Computed values

| compound | space group | functional | result |
|---|---|---|---|
| LiAlTi2O6 | R3, no. 146 | r²SCAN | conventional cell volume (hexagonal axes) 286.2 Å³; number of atoms in the cell 30; volume per atom 9.540 Å³ |
| InP | R-3m | PET-MAD-S 1.6 (machine-learned potential) | unit cell volume (hexagonal axes, Z = 6) 309.4 Å³ |
| K2ClI | R-3m, no. 166 | LDA | volume of the unit cell (hexagonal axes) 402.7 Å³; number of formula units Z 3 |
| Ta2SiGe | Pmm2, no. 25 | PET-OMAD-S (machine-learned potential) | conventional cell volume 64.22 Å³; number of formula units Z 1 |
| TaIrCu4 | F-43m, no. 216 | SevenNet-l3i5 (machine-learned potential) | cell volume V (Z = 4) 307.1 Å³ |
| WPt7 | Fm-3m, no. 225 | rVV10 | volume of the unit cell 515.3 Å³; number of formula units Z 4; volume per atom 16.10 Å³ |
| MgScGaC2 | P-4m2, no. 115 | PET-OMat-S (machine-learned potential) | volume of the unit cell (5 atoms) 74.00 Å³ |
| Al5GaP6 | P31m, no. 157 | GFN1-xTB (tight binding) | volume of the conventional unit cell (12 atoms) 259.3 Å³ |
| TeSe2 | P2, no. 3 | r²SCAN+rVV10 | conventional cell volume 175.4 Å³; number of atoms in the cell 6 |
| La6AgSe5 | C2/m, no. 12 | r²SCAN+rVV10 | volume of the conventional unit cell 685.0 Å³; number of formula units Z 2 |
| Sr3LaFe4C4 | I4mm, no. 107 | GGA-PBEsol | conventional cell volume (Z = 2) 415.9 Å³ |
| SrTiN2 | P-6m2, no. 187 | GGA-PBEsol | unit-cell volume 62.03 Å³; number of atoms in the cell 4 |
| Sc6As3Sb2Bi | C2/m, no. 12 | r²SCAN | conventional cell volume (Z = 2) 556.6 Å³; volume per atom 23.19 Å³ |
| ZrCo2Sb2 | P-3m1 | GGA-PBEsol | unit cell volume 89.12 Å³; number of formula units Z 1 |
| MgCd2ZnSe4 | Amm2, no. 38 | PBE+D3(BJ) | volume of the conventional unit cell (16 atoms) 431.4 Å³ |
| MoCo3NiSi7 | Pmm2, no. 25 | r²SCAN | unit cell volume (12 atoms) 156.4 Å³ |